Calculated properties

1. CoNiAs (P-62m): PBEsol+DMFT electronic heat capacity coefficient γ 8.145 mJ/(mol K²)
2. CuPdAs (P4/nmm), in the RhPdAs lattice: PBEsol+DMFT electronic heat capacity coefficient γ 3.303 mJ/(mol K²)
3. Ti5Ga (Cmmm), on the lattice of Ti5Sn: PBEsol+DMFT electronic heat capacity coefficient γ 29.070 mJ/(mol K²)
4. IrCo₈ (I4/mmm), (001) surface plane, d_slab = 5.3 Å: PBEsol+DMFT electronic heat capacity coefficient γ 196.29 mJ/(mol K²)
5. Sc₂TiC₂ (C2/m), in the Sc₂MnC₂ lattice: PBEsol+DMFT electronic heat capacity coefficient γ 8.290 mJ/(mol K²)
6. Ti₃In (I4/mmm), uniaxial [001] strain of -1%: PBEsol+DMFT electronic heat capacity coefficient γ 9.828 mJ/(mol K²)
7. HfSnVS₆ (P312): PBEsol+DMFT electronic heat capacity coefficient γ 20.709 mJ/(mol K²)
8. Na₃VTe₄ (R3m), P = 4.5 GPa: PBEsol+DMFT electronic heat capacity coefficient γ 0.680 mJ/(mol K²)
9. V₂Fe₃Al (P4/mmm), (110) surface plane, d_slab = 8.0 Å: PBEsol+DMFT electronic heat capacity coefficient γ 17.130 mJ/(mol K²)
10. Co₇Cu (Imm2): PBEsol+DMFT electronic heat capacity coefficient γ 106.96 mJ/(mol K²)
11. Zr₄MoAl₃ (I4/mmm): PBEsol+DMFT electronic heat capacity coefficient γ 11.536 mJ/(mol K²)
12. Hf₂MoC₂N (Imm2): PBEsol+DMFT electronic heat capacity coefficient γ 6.360 mJ/(mol K²)
13. Co₂Ni₂Cu₃ (Imm2): PBEsol+DMFT electronic heat capacity coefficient γ 114.52 mJ/(mol K²)
14. VCo₈ (I4/mmm), (110) surface plane, d_slab = 5.2 Å: PBEsol+DMFT electronic heat capacity coefficient γ 140.85 mJ/(mol K²)
15. Sr₂RhCdN (P4/mmm): PBEsol+DMFT electronic heat capacity coefficient γ 4.335 mJ/(mol K²)
16. TiWS2Te2 (P3m1): PBEsol+DMFT electronic heat capacity coefficient γ 5.100 mJ/(mol K²)